CoGeHf (P-62m) by DFT-r2SCAN => total magnetic moment 0.00 μB per formula unit
AlGa₃La₃ (Imm2) by r2SCAN+rVV10 => net magnetisation per formula unit 0.00 μB
Ag₃O₂₄Ru₂S₆Sb (P1) by r2SCAN+U (remark: the magnetic order is undecided) => net magnetic moment 0.00 μB/formula unit
Na₂NiS₂ (Cmc2₁) by HSE06+D3 => total spin moment 0.00 μB/formula unit
fcc cobalt monohydride by DFT-PBEsol (remark: other calculations of this phase find no net moment) => total magnetic moment 1.15 μB/formula unit
Co₅O₁₂P₃ (P1) by DFT-r2SCAN => magnetic moment per formula unit 0.00 μB
RhF4 (Fdd2) by DFT-r2SCAN => total spin moment per formula unit 1.0 μB
CrO₄₈Ta₁₆Zn₇ (Cmmm) by r2SCANh (remark: the magnetic order is undecided) => net magnetic moment 4.00 μB per formula unit
O₄UY (R-3m) by DFT-PBE => total spin moment 1.00 μB/formula unit
In2SiTe6 (C2/c) by r2SCAN+rVV10 => magnetic moment 0.00 μB per formula unit
HfVSe4 (P21/m) by r2SCAN+D3(BJ) (remark: another spin order may be lower) => magnetic moment 1.14 μB/formula unit
Fe₃Rh₂ (I4/mmm) by DFT-r2SCAN => magnetic moment 11.42 μB per formula unit
AlB₄Li (P6/mmm) by DFT-PBE => total magnetic moment per formula unit 0.00 μB
AlC₄NSi₄ (P3m1) by DFT-r2SCAN => magnetic moment per formula unit 0.00 μB
CsNiF3 (Pm-3m) by DFT-r2SCAN => total magnetic moment 0.00 μB/formula unit
Co₂PdPt (Pmmm) by DFT-PBEsol (remark: another spin order may be lower) => total magnetic moment 4.47 μB/formula unit
FeH₂MnO₄ (Pmc2₁) by DFT-r2SCAN (remark: another spin order may be lower) => magnetic moment 1.00 μB per formula unit
BiF₆Zn (P4/m) by r2SCAN+rVV10 => net magnetic moment 0.00 μB per formula unit
Ba₂O₆UY (I4/m) by r2SCAN+U => net magnetic moment 1.0 μB per formula unit
antifluorite potassium hexachloroplatinate(IV) by DFT-r2SCAN => magnetic moment 0.00 μB per formula unit
Sr2FeRuO6 (P4/mbm) by r2SCAN+U => total magnetic moment per formula unit 0.00 μB
Nb₇Rh (I4/mcm) by DFT-PBE => net magnetic moment 0.00 μB per formula unit
Ba₂O₄V (P2₁/c) by r2SCAN+U+rVV10 (remark: the magnetic order is undecided) => total spin moment 1.00 μB/formula unit
Al₂HfSc₅ (Pbam) by DFT-r2SCAN => total magnetic moment 3.51 μB/formula unit
Mo₄Si₃V (I4/mcm) by DFT-r2SCAN => total spin moment per formula unit 0.00 μB
palladium(II) sulfate (PdSO₄) (P4₂/m) by DFT-r2SCAN => total spin moment per formula unit 0.00 μB
GaMo₂O₆V (R3) by r2SCAN+U+rVV10 => total magnetic moment 0.00 μB/formula unit
B2 iron monosilicide by DFT-r2SCAN => net moment per formula unit 0.00 μB
F₆MoRb₂ (P-3m1) by DFT-HSE06 => total magnetic moment 2.00 μB per formula unit
CaMnCuGe2 (I-4m2) by DFT-PBE => total magnetic moment per formula unit 0.00 μB
SrScIrO6 (P312) by DFT-r2SCAN => total magnetic moment 2.00 μB/formula unit
CaFe₂Si₂ (I4/mmm) by SOGGA11 (remark: other calculations of this phase find no net moment) => magnetic moment 1.08 μB per formula unit